According to r²SCAN with HSE06 band edges, the La_Ca defect in CaMg₂N₂ (P-3m1) (in the growth that favours it most) (remark: further charges may be stable) has a defect formation energy ΔH_D,q (q = +1, E_F = E_V) of -1.56 eV and a defect formation energy ΔH_D,q (q = -1, E_F = E_V) of 5.08 eV.

At the PBEsol level, SrAl₂Ge₂O₈ (P-3) shows a conduction-band effective mass of 0.44 mₑ.

At the r²SCAN+rVV10 level, Cs₃Dy₂ScTe₆ (C2/m) (remark: 4f levels left out) shows an E_hull of 6 meV/atom, a crystal density of 5.65 g cm⁻³ and a formation enthalpy with spin-orbit coupling of -1.585 eV atom⁻¹.

At the r2SCAN level, WCr₂ (Fmmm) shows a cell volume per atom of 13.0 Å³ per atom.

At the MS-PBEl level, MnSi (Pm-3m) shows an enthalpy of formation of -0.23 eV atom⁻¹. As measured, MnSi (P213) has a formation enthalpy of -58.8 kJ/mol (298 K).

According to r2SCAN, BaAl2Si2O8 (P21/c) (at 600 K) has an a-axis lattice thermal conductivity of a single 100 nm grain of 2.0 W/(m K), a single-grain lattice thermal conductivity κ_l (b axis, 100 nm grain) of 1.8 W/(m K) and a grain-interior phonon thermal conductivity parallel to c at 100 nm grain size of 1.7 W/(m K).

According to r2SCAN, Y₂RhPt₉ (P4/mmm) has a DOS at E_F with SOC of 0.85 per eV per atom and a cohesion energy calculated with SO coupling of 5.62 eV atom⁻¹.

At the r2SCAN level, Ca₃Ni₆PtC₂ (R-3m) shows a worst-axis ρ_0λ of 36.6 ×10⁻¹⁶ Ω m².